Simulation summary

According to PBEsol, CoPtCu (P3m1) has a unit-cell volume of 37.69 Å³ and a number of formula units Z of 1.
According to PBEsol, Ga₅N₃As₂ (R3m, No. 160) has a unit-cell volume (hexagonal axes, 30 atoms) of 462.5 Å³ and a volume per atom of 15.42 Å³.
At the HSE12s level, ZrIr₂Ga intermetallic (I4/mmm, No. 139) shows a unit-cell volume of 124.7 Å³, a number of formula units Z of 2 and a volume per atom of 15.59 Å³.
According to r2SCAN, CaZn₃Al₂ intermetallic (P6/mmm, No. 191) has a unit-cell volume of 325.1 Å³ and a number of atoms in the cell of 18.
According to r2SCAN+rVV10, SnWSSe3 (Pm) has a unit-cell volume (6 atoms) of 142.5 Å³.
According to PBEsol, the strontium tin niobium oxide SrSnNb₂O₆ (P4/mmm, No. 123) has a unit-cell volume (10 atoms) of 132.5 Å³ and a volume per atom of 13.25 Å³.
According to r2SCAN, anti-CdCl2-type cesium oxide (R3̄m, No. 166) has a unit-cell volume (hexagonal axes, Z = 3) of 308.1 Å³.
At the r2SCAN level, LiPt₂ intermetallic (Fd3̄m, No. 227) shows a unit-cell volume of 403.0 Å³ and a number of atoms in the cell of 24.
At the PET-OMat-S (machine-learned potential) level, the barium gallium germanide Ba₃Ga₂Ge₂ (Immm, No. 71) shows a unit-cell volume (Z = 2) of 447.9 Å³.
At the rev-vdW-DF2 level, MgGeO2 (P4mm) shows a unit-cell volume (Z = 1) of 62.16 Å³ and a volume per atom of 15.54 Å³.
At the HSE06 level, CaAg2SeTe (P3m1) shows a unit-cell volume of 127.7 Å³ and a number of atoms in the cell of 5.
According to r2SCAN+rVV10, Sn3PSe2 (I4/mmm) has a unit-cell volume (12 atoms) of 298.3 Å³.
According to PBEsol, Mg6HgO7 (I4/mmm) has a unit-cell volume of 291.2 Å³, a number of atoms in the cell of 28 and a volume per atom of 10.40 Å³.
At the r2SCAN level, U₂Co₃Al intermetallic (R3̄m, No. 166) shows a unit-cell volume (hexagonal axes, Z = 3) of 263.2 Å³ and a volume per atom of 14.62 Å³.
According to MS1, W₂Cr₃Fe intermetallic (Amm2, No. 38) has a unit-cell volume (12 atoms) of 153.8 Å³.
At the MACE-MPA-0 (machine-learned potential) level, the yttrium scandium aluminum nitride YScAl₂N₄ (P4mm, No. 99) shows a unit-cell volume (8 atoms) of 90.27 Å³.
At the r2SCAN+rVV10 level, the lithium actinium fluoride LiAcF₄ (I4₁/a, No. 88) shows a unit-cell volume of 347.5 Å³, a number of atoms in the cell of 24 and a volume per atom of 14.48 Å³.
According to rMS-RPBEl, Al₃In₃Sb₂As₄ (P3m1, No. 156) has a unit-cell volume (Z = 1) of 341.2 Å³.
According to r2SCAN, CrB-type CaSi (Cmcm) has a unit-cell volume of 189.6 Å³ and a number of atoms in the cell of 8.
According to optB88-vdW, YLiSi (P-62m) has a unit-cell volume of 180.2 Å³, a number of atoms in the cell of 9 and a volume per atom of 20.02 Å³.
According to r2SCAN, cesium potassium antimonide (Fm3̄m, No. 225) has a unit-cell volume of 646.5 Å³ and a number of formula units Z of 4.
At the r2SCAN+rVV10 level, La4Ge3S12 (R3c) shows a unit-cell volume (hexagonal axes, 114 atoms) of 2658 Å³.
According to PET-MAD-S 1.6 (machine-learned potential), zinc-blende aluminum antimonide has a unit-cell volume (Z = 4) of 236.6 Å³.
According to PBEsol, Nb₆AlBi intermetallic (Pm3̄, No. 200) has a unit-cell volume (Z = 1) of 143.2 Å³ and a volume per atom of 17.90 Å³.
According to r2SCAN, the lanthanum iron silicide LaFe₂Si₂ (I4/mmm, No. 139) has a unit-cell volume (Z = 2) of 171.5 Å³.
At the PBE level, TlO₄Cl (F4̄3m, No. 216) shows a unit-cell volume of 471.7 Å³ and a number of atoms in the cell of 24.
At the HSEsol level, Cs2SiS3 (C2/m) shows a unit-cell volume of 780.5 Å³ and a number of atoms in the cell of 24.
At the r2SCAN+rVV10 level, LiNi₂Al intermetallic (Fm3̄m, No. 225) shows a unit-cell volume (16 atoms) of 176.8 Å³.
At the SevenNet-0 (machine-learned potential) level, MnHgSeTe (P3m1) (remark: not the ground state) shows a unit-cell volume of 126.1 Å³ and a number of atoms in the cell of 4.
According to HISS, the vanadium silicide V₅Si (Cmmm, No. 65) has a unit-cell volume (Z = 2) of 152.7 Å³.
At the PBEsol level, Al8P5BiAs2 (Pm) shows a unit-cell volume of 355.0 Å³ and a number of atoms in the cell of 16.
At the r2SCAN level, LiNbO3-type zinc metastannate shows a unit-cell volume (hexagonal axes) of 337.2 Å³ and a number of formula units Z of 6.